First-principles data

Be3MoN3 (space group Cmcm)
functional: PET-OMat-S (machine-learned potential)
lowest optical phonon at the zone centre (negative if imaginary): -88.18 cm⁻¹

AgCu3Mn4O12 (space group Im-3, #204)
functional: HSE
sizes of the largest moments within atomic spheres (Mn): 2.64 μB
sizes of the largest moments within atomic spheres (Cu): 0.72 μB

AlB5N6 (space group P3m1, #156), at 3 GPa
functional: GW (G0W0 from PBE)
calculated smallest direct gap: 6.259 eV

(20-1) Sr2Cu(AsO4)2 surface (space group C2/m, #12), Sr termination above O, from the bulk band edges
functional: HSE
surface electron affinity: 2.13 eV

cubic InSb(110)/tetragonal InGaSb2(100) [zincblende (110)] heterostructure, coincidence cell 3
functional: r2SCAN+rVV10
remark: this method missed its lab check
valence offset (film less substrate): -0.07 eV
conduction offset (film less substrate): -0.04 eV

Y6Cu11O24 (space group P-1)
functional: r²SCAN
energy above hull: 28 meV/atom
cohesive energy: 5.20 eV/atom
density: 5.92 g/cm³

K2LiPO4 (space group C2/m, #12)
functional: r²SCAN
elastic constant (C46): -8.3 GPa

MgSrRh4 (space group F-43m, #216)
functional: r2SCAN+rVV10
density of states within about 0.2 eV of the Fermi level: 1.027 states/eV per atom